(010)-oriented monoclinic GaCaLiN2 surface (P21/c, #14), terminated by CaGaN over LiN; r²SCAN; outer atoms move out from slab middle (Ca) -0.04 Å; outer atoms move out from slab middle (N) -0.11 Å; outer atoms move out from slab middle (Ga) -0.26 Å
(100)-oriented tetragonal Zr3Se surface (P42/n, #86), terminated by Zr over Se; r²SCAN; outer atoms move out from slab middle (Zr) -0.16 Å
(100)-oriented orthorhombic CuCa2 surface (Pnma, #62), terminated by Cu over 2 Ca; r2SCAN+rVV10; outer atoms move out from slab middle (Cu) -0.55 Å
(110)-oriented tetragonal Al2CoMn surface (P4/mmm, #123), terminated by half a plane of MnCo over 2 Al; r²SCAN; outer atoms move out from slab middle (Mn) 0.28 Å; outer atoms move out from slab middle (Co) -0.33 Å
(20-1)-oriented monoclinic Sn2Zn2AsP3 surface (C2, #5), terminated by half a plane of As over Sn; r²SCAN; outer atoms move out from slab middle (As) -0.11 Å
(31-42)-oriented rhombohedral Sc7CoCl12 surface (R-3, #148), terminated by Sc over CoSc5Cl12; r²SCAN; outer atoms move out from slab middle (Sc) -0.36 Å
(001)-oriented defect chalcopyrite Ga2CoS4 surface, terminated by half a plane of Ga over 2 S; r²SCAN; outer atoms move out from slab middle (Ga) -1.36 Å
(112)-oriented orthorhombic In4NiCa surface (Cmcm, #63), terminated by In over Ni; r²SCAN; outer atoms move out from slab middle (In) -0.01 Å
(100)-oriented ordered inverse spinel TiZn2O4 surface, terminated by half a plane of Zn over 2 O; r²SCAN; outer atoms move out from slab middle (Zn) -0.28 Å
(100)-oriented tetragonal CuDyAs2 surface (P4/nmm, #129), terminated by CuDyAs2 over CuDyAs2; r²SCAN; outer atoms move out from slab middle (Dy) -0.23 Å; outer atoms move out from slab middle (Cu) -0.36 Å
C6H6Cl2FeN2S2 (C2/c), (001) surface, ending in S over H; r2SCAN+rVV10; outer atoms move out from slab middle (S) 0.05 Å
(111)-oriented cubic InPt2Sc surface (Fm-3m, #225), terminated by half a plane of In over Pt; r²SCAN; outer atoms move out from slab middle (In) -0.12 Å
(110)-oriented orthorhombic Nd2NCl3 surface (Pbcn, #60), terminated by half a plane of Cl over Cl; r²SCAN; outer atoms move out from slab middle (Cl) -0.21 Å
(010)-oriented monoclinic WNiO4 surface (P2/c, #13), terminated by 2 O over Ni; r2SCAN+U; outer atoms move out from slab middle (O) 0.01 Å
(001)-oriented triclinic CuSb2F12 surface (P-1, #2), terminated by F over F and SbF; r2SCAN+rVV10; outer atoms move out from slab middle (F) 0.01 Å
(010)-oriented orthorhombic WTa3 surface (Cmcm, #63), terminated by WTa3 over WTa3; r²SCAN; outer atoms move out from slab middle (Ta) -0.06 Å; outer atoms move out from slab middle (W) -0.15 Å